First-principles data

crystal & symmetry & functional & result \\
\hline
Sc2Pd9Cu & P4/mmm & r²SCAN & shear modulus 52.7 GPa; Young's modulus 143 GPa; Poisson ratio 0.35; density 10.1 g/cm³; hydrostatic bulk modulus 164 GPa; universal anisotropy index 1.6 \\
La2CoSn2 & C2/m & r²SCAN & shear modulus 31.4 GPa; Young's modulus 77.6 GPa; Poisson ratio 0.24; density 6.94 g/cm³; hydrostatic bulk modulus 43.1 GPa \\
trigonal Ga$_{2}$Co$_{3}$Ta & P-3m1 & r²SCAN & shear modulus 95.6 GPa; Young's modulus 248 GPa; Poisson ratio 0.30; density 11 g/cm³; hydrostatic bulk modulus 204 GPa; universal anisotropy index 0.45 \\
triclinic C$_{13}$H$_{16}$F$_{3}$NO & P-1 & r2SCAN+rVV10 & shear modulus 3.2 GPa; Young's modulus 8.7 GPa; Poisson ratio 0.35; density 1.38 g/cm³; hydrostatic bulk modulus 8.7 GPa; universal anisotropy index 4.9 \\